We ran r²SCAN on RhIrPd (space group P-3m1, #164) and found that its field gradient's asymmetry (Rh) is 0.00, its field gradient Vzz (Pd) is 1.65 ×10²¹ V/m², its field gradient's asymmetry (Pd) is 0.00, its quadrupole coupling size (Pd) is 26.3 MHz and its highest NQR line (Pd) is 7.89 MHz. We ran r2SCAN with the gap of HSE06, with independent particles on TmMn2O5 (space group Pbam) and found that its film's extinction coefficient k at 193 nm is 1.26 and its film's refractive index n at 193 nm is 2.27. When conduction electrons in Cd5ZnO6 (space group C2/m, #12) is calculated with HSE06 with spin–orbit coupling, the highest power factor over relaxation time (300 K) is 1.7 ×10¹⁰ W/(m K² s), the highest power factor over relaxation time (600 K) is 4.7 ×10¹⁰ W/(m K² s) and the highest power factor over relaxation time (900 K) is 8.6 ×10¹⁰ W/(m K² s). When F on S's site in AsS (space group Pbcn) (site 8d at 0.13 0.12 0.45, in the growth that favours it most) is calculated with r2SCAN+rVV10 with HSE06 band edges, the formation energy with Fermi level at valence band top (charge +1) is 0.30 eV and the formation energy with Fermi level at valence band top (charge -1) is 1.61 eV. We ran PBEsol on a zinc dopant on a manganese site in Heusler Co2MnGa (space group Fm-3m, #225) (1 in 8) and found that its substitution energy is 0.40 eV. We ran r2SCAN+rVV10 on Zr4SiTe5 (space group C2/m, #12) (remark: metallic, and in good metals electrons carry most of the heat) and found that its bulk over shear modulus is 1.51, its longitudinal sound speed is 4.12 km/s, its transverse sound speed is 2.44 km/s, its mean sound speed is 2.71 km/s, its Debye temperature is 268 K and its minimum lattice thermal conductivity is 0.55 W/(m K). We ran HSE06 with spin–orbit coupling on conduction electrons in rock salt ScBi and found that its highest power factor over relaxation time (300 K) is 0.58 ×10¹⁰ W/(m K² s), its highest power factor over relaxation time (600 K) is 1.9 ×10¹⁰ W/(m K² s) and its highest power factor over relaxation time (900 K) is 5.1 ×10¹⁰ W/(m K² s). When a neutral aluminum-site vacancy (4-fold site) in ZnAl5S8 (space group I-4m2, #119) (28-atom cell) is calculated with BEEF-vdW, the density of states within about 0.4 eV of the Fermi level is 0.234 states/eV per atom. We ran r²SCAN on Sr2GaGe (space group Amm2) and found that its width of hyperbolic range is 0.36 eV and its mean interband ε2 from 800 to 2500 nm is 8.6. When an aluminum dopant on a germanium site paired with a nitrogen dopant on an oxygen site in alpha-quartz GeO2 is calculated with PBE0 (remark: Al_Ge–N_O(+2) has rearranged away from the named sites; the host may rearrange around Al_Ge–N_O(+2); the host may rearrange around N_O(+2)), the binding energy (positive if they attract) (Al_Ge(0) + N_O(+2) → Al_Ge–N_O(+2)) is 2.15 eV. We ran r²SCAN on CaCuP (space group P63/mmc) and found that its shear modulus is 57.4 GPa, its Young's modulus is 139 GPa, its Poisson ratio is 0.21, its density is 4.07 g/cm³, its hydrostatic bulk modulus is 77.0 GPa and its universal anisotropy index is 0.46. When SrSbAs2 (space group C2/m, #12) is calculated with r2SCAN+rVV10, the net moment is 0.00 μB/atom.